AuCu₃Sn₂Bi₂ in P3m1, No. 156, neutral Au-on-Cu antisite (next to 1 Au, 1 Cu and 6 Sn), 32-atom supercell; SOGGA; density of states within about 0.4 eV of the Fermi energy: 0.408 states/eV per atom
C7H7MnN7O in Cc; r2SCAN+rVV10; n(N 2p) per atom summed over filled states: 3.3; band center ε_2p − E_VBM of occupied N states: -5.46 eV; n(H 1s) per atom summed over filled states: 0.6; band center ε_1s − E_VBM of occupied H states: -6.57 eV
PtGeO4 in C2/m; r2SCAN+rVV10 shifted to the HSE06 gap; RI (long-wavelength limit): 2.25; ion-clamped dielectric constant: 5.04; RI at 589 nm: 2.32; birefringence Δn at long wavelengths: 0.432; birefringence at 589 nm: 0.475; νd: 25
Ba3Bi4 in Fdd2; r2SCAN shifted to the HSE06 gap+SOC; calculated absorption onset relative to the band gap: 0.27 eV; direct-transition absorption onset at α = 10 × 10⁴ cm⁻¹: 0.86 eV; coefficient of direct absorption for 589 nm light: 37 per μm; ideal solar cell efficiency η (thickness L = 0.5 μm, direct absorption): 1.1 %
CaGe₄O₉(100) in C2, No. 5, O termination above Ge (out of GeO), O (out of GeO) and O, from the bulk band edges; r²SCAN; surface electron affinity χ: 4.46 eV
C14H19N in P-1; r2SCAN+rVV10; energy above hull (E_hull): 105 meV atom⁻¹; cohesive energy: 4.71 eV per atom; density: 1.28 g cm⁻³
SrLaCuGaO₅ in Cm, No. 8; r²SCAN; square root of the per-axis mean-square displacement (MSD) of Sr at 298 K: 0.081 Å; square root of the per-axis mean-square displacement (MSD) of La at 298 K: 0.077 Å; square root of the per-axis mean-square displacement (MSD) of Cu at 298 K: 0.074 Å; square root of the per-axis mean-square displacement (MSD) of Ga at 298 K: 0.073 Å; square root of the per-axis mean-square displacement (MSD) of O at 298 K: 0.097 Å
Fe3Ni2 in Pmna, (001) surface, 11.3 Å film; r²SCAN; mean NN distance: 2.356 Å; film thickness (nucleus to nucleus): 10.03 Å; minimum interatomic distance: 2.269 Å
Ta₆W₅Ir in Immm, No. 71; r²SCAN; mean atoms-in-molecules (AIM) charge on Ta: 0.86 e; mean atoms-in-molecules (AIM) charge on W: -0.67 e; mean atoms-in-molecules (AIM) charge on Ir: -1.83 e
Rb2CuAuO4 in Amm2; r²SCAN; calculated Eg: 0.97 eV
NiCu₃ in C2/m, No. 12; r²SCAN; imaginary dielectric function ε2 (interband only) at 3 eV: 9.7; imaginary dielectric function ε2 (interband only) at 5 eV: 4.8
CaLaCrSnO₆ in Pc, No. 7; r2SCAN+U; b-axis electron effective mass: 1.1 m₀; electron mass 9° off the ab-plane normal: 1.1 m₀; electron effective mass me* at 9° from a: 1.2 m₀
CdHfAs2 in R-3m, on the lattice of MgHfAs2; r²SCAN; mean NN distance: 2.716 Å; mean bond length between the Cd site and its 6 nearest neighbours: 2.786 Å
Pb₂Bi₂Te₅ in P3̄m1, No. 164; vdW-DF3-opt2; cell volume per atom: 34.5 Å3/atom
Li₂Ca₃Br₈ in Cmce, No. 64; r2SCAN+rVV10; electron effective mass along a: 0.79 m₀; b-axis electron effective mass: 1.2 m₀; electron mass parallel to the c-axis: 1.6 m₀
TlRuTeO₆ in P312, No. 149; r²SCAN; mean atoms-in-molecules (AIM) charge on Tl: 0.91 e; mean atoms-in-molecules (AIM) charge on Ru: 2.11 e; mean atoms-in-molecules (AIM) charge on Te: 3.33 e; mean atoms-in-molecules (AIM) charge on O: -1.06 e
RhF₃(101̄4) [R3̄c] covered by ZrO₂(110) [Fm3̄m]; r2SCAN+rVV10; W_sep: 3.17 J m⁻²; closest atomic contact across the interface: 2.02 Å; interfacial dipole energy: -2.83 eV
PbNi₃(P₂O₇)₂ in P2₁/c, No. 14; r2SCAN+U; cell volume per atom: 11.4 Å3/atom
NbSe2Br2 in C2/m, electrons; r2SCAN+SOC (remark: The undoped crystal's own electrons and holes change the coefficient by 10 μV/K or more up to 10¹⁸ per cm³ at 900 K, and the second set's often at heavier doping and lower temperature too. Those values hang on the gap, and on giving electrons and holes the same relaxation time. r2SCAN usually makes a gap too narrow. HSE06 gives these bands a gap of 1.73 eV); highest power factor normalised by the relaxation time at 300 K: 37 ×10¹⁰ W/(m K² s); highest power factor normalised by the relaxation time at 600 K: 57 ×10¹⁰ W/(m K² s); highest power factor normalised by the relaxation time at 900 K: 65 ×10¹⁰ W/(m K² s)
Ti₂SiGeO₈ in I4̄m2, No. 119; r²SCAN; cell volume per atom: 10.1 Å3/atom
In(SeO₄)F in C2/m, No. 12; r²SCAN; hole effective mass along [010]: 3.2 m₀; hole effective mass along [101]: 5.5 m₀; hole mass along an axis tilted 2° from [101̄]: 8.3 m₀
strontium hydride iodide (SrHI) in P4/nmm, No. 129; r²SCAN; density: 4.36 g cm⁻³; energy above the convex hull of competing phases: -41 meV atom⁻¹; cohesive energy: 3.16 eV per atom; vs experiment: density = 4.43 g/cm³ (PbClF type, 298 K)
BaInIO6 in P312; r²SCAN; electron effective mass in the ab plane: 0.51 m₀; electron mass parallel to the c-axis: 0.63 m₀
MgZn₄O₅ in Imm2, No. 44; r²SCAN; cell volume per atom: 11.8 Å3/atom